DFT results

Q: What does r2SCAN+rVV10 give for P3221 SiO2(10-10) on F-43m BeSe(110)?
A: The shortest film–substrate distance is 1.49 Å.

Task: estimate the r2SCAN+rVV10 with HSE06 band edges result for a rhombohedral GeSb2Te4 (0001)/orthorhombic SrV2O6 (100) junction.
Answer: hole barrier from the film into the substrate 3.77 eV

Task: estimate the r2SCAN with spin–orbit coupling result for conduction electrons in ordered Sn0.25Ge0.5Si0.25 in I-42d (remark: The undoped crystal's own electrons and holes change the coefficient by 10 μV/K or more up to 10¹⁸ per cm³ at 600 K and up to 10¹⁹ at 900 K, and the second set's often at heavier doping and lower temperature too. Those values hang on the gap, and on giving electrons and holes the same relaxation time. r2SCAN usually makes a gap too narrow. HSE06 gives these bands a gap of 0.92 eV).
Answer: (S²σ/τ)_max at T = 300 K 21 ×10¹⁰ W/(m K² s), (S²σ/τ)_max at T = 600 K 68 ×10¹⁰ W/(m K² s) and (S²σ/τ)_max at T = 900 K 130 ×10¹⁰ W/(m K² s)

Task: estimate the r2SCAN+rVV10 result for the Si-ended W5Si3 (110)/Mo (110) interface.
Answer: interface distance d_int 1.82 Å

Task: estimate the DFT-r2SCAN result for LaAg(SO4)2 in P-3m1.
Answer: r²SCAN energy gap without spin-orbit interaction 3.95 eV

Q: What does r2SCAN with spin–orbit coupling give for holes in 2H-MoSeS in P63mc (remark: The undoped crystal's own electrons and holes change the coefficient by 10 μV/K or more up to 10¹⁸ per cm³ at 900 K, and the second set's often at heavier doping and lower temperature too. Those values hang on the gap, and on giving electrons and holes the same relaxation time. r2SCAN usually makes a gap too narrow. HSE06 gives these bands a gap of 1.35 eV)?
A: The Seebeck coefficient S at T = 600 K and doping concentration 1e+18 cm⁻³ is 561 uV/K, the Seebeck coefficient S at T = 600 K and doping concentration 1e+19 cm⁻³ is 364 uV/K, the Seebeck coefficient S at T = 600 K and doping concentration 1e+20 cm⁻³ is 179 uV/K and the Seebeck coefficient S at T = 600 K and doping concentration 1e+21 cm⁻³ is 57 uV/K.

Task: estimate the GFN1-xTB (tight binding) result for In3BP3As in R3m.
Answer: volume per atom 23.2 Å³/atom

Task: estimate the DFT-r2SCAN result for HfNF in P2_1/c (at T = 600 K).
Answer: lattice thermal conductivity 3.5 W/m·K, lattice thermal conductivity without isotope scattering 3.5 W/m·K, lattice thermal conductivity of a polycrystal with 100 nm grains 3.3 W/m·K, lattice thermal diffusivity (D_lat) 1.1 mm²/s, volumetric heat capacity at constant volume 3.11 MJ/(m³ K) and heat-capacity-weighted anharmonic linewidth (% of frequency) 5.6

Q: What does DFT-HSE06 give for an O self-interstitial (O(i)) in PtP2O6 in Pmna (remark: further charges may be stable)?
A: The acceptor ionization energy (-1/0) is 1.30 eV, the (-1/0) acceptor level below the conduction band is 3.09 eV, the (-2/-1) double acceptor level above the valence band is 2.63 eV and the (-2/-1) double acceptor level below the conduction band is 1.76 eV.

Task: estimate the r2SCAN with spin–orbit coupling result for BaSr2In2As4 in C2/m.
Answer: valence-band spin-splitting energy 0.00 meV, spin-splitting parameter α of the valence band 0.00 eV Å, spin-orbit-induced spin splitting in the conduction band 0.00 meV and k-linear conduction-band spin-splitting coefficient 0.00 eV Å

Task: estimate the DFT-r2SCAN result for Zr6FeCd5 in Immm (under 4 GPa).
Answer: density of states within about 0.4 eV of the Fermi energy 0.659 states/eV per atom

Q: What does DFT-r2SCAN give for Ba2Ag3In4Ga in P-4m2?
A: The real part of the dielectric constant at a wavelength of 633 nm is -12 and the imaginary part of the dielectric constant at a wavelength of 633 nm is 13.

Task: estimate the r2SCAN+rVV10 result for K(NH3)2Cl in C2/c.
Answer: E_form -0.72 eV atom⁻¹

Q: What does r2SCAN+rVV10 give for Rb5TlCl6 in C2/m (remark: without LO-TO splitting)?
A: The top zone-centre optical mode is 149 1/cm.

Q: What does DFT-r2SCAN give for Mg2RhIrSn4 in Amm2?
A: The C44 is 33.4 GPa, the C55 is 40.6 GPa and the C66 is 75.9 GPa.

Q: What does r2SCAN with spin–orbit coupling give for electrons in Ba3Al2P4 in C2/c?
A: The highest power factor normalised by the relaxation time at 300 K with a Seebeck coefficient of magnitude no less than 100 microvolts per K is 8.8 ×10¹⁰ W/(m K² s).

Q: What does OFR2 give for Cs2AgRhCl6 in Fm-3m (on the lattice of Rb2AgRhCl6)?
A: The calculated direct band gap is 0.714 eV.

Q: What does r2SCAN+rVV10 give for the tetragonal zirconia-structured ZrO2 (001)/TiAl (101) interface (remark: this method failed a lab check: a work of adhesion's change between two substrates)?
A: The work of separation is 1.98 J/m², the work of adhesion (limited to the metal's work of cohesion) is 1.98 J/m² and the equilibrium contact angle is 92 °.

Task: estimate the DFT-HSE06 result for the Y-Ta pair (Y(Hf)–Ta(Hf)) in polar orthorhombic hafnium dioxide in Pca2_1 (remark: the host may rearrange around Y_Hf(+1)).
Answer: binding energy Eb for Fermi level at the host's own trapped hole's level (positive = bound) -0.02 eV

Q: What does DFT-r2SCAN give for Mn2FeAlC in P4/mmm?
A: The relative change in magnetic moment per unit volumetric strain, (dM/M)/(dV/V) is 0.95 and the bulk modulus −V(∂P/∂V) is 135 GPa.

Task: estimate the r2SCAN+U result for BaNi(CO3)2 in R-3.
Answer: splitting between the top valence band and the next same-spin band 0.00 eV

Q: What does r2SCAN with spin–orbit coupling give for RbLiSeO4 in P6_3?
A: The valence-band spin-splitting energy is 12 meV and the spin-orbit-induced spin splitting in the conduction band is 0.00 meV.

Task: estimate the DFT-r2SCAN result for the 193Ir Mössbauer spectrum of Sc2CoIr3Si4 in P-4m2.
Answer: average isomer shift relative to Ir metal 1.26 mm/s

Task: estimate the r2SCAN with HSE06 band edges result for a Nb dopant on a Ti site (Nb(Ti)) in MgTi2O2(PO4)2 in P2_1/c (remark: further charges may be stable).
Answer: ZPL energy for hole capture by the 0 charge state 4.00 eV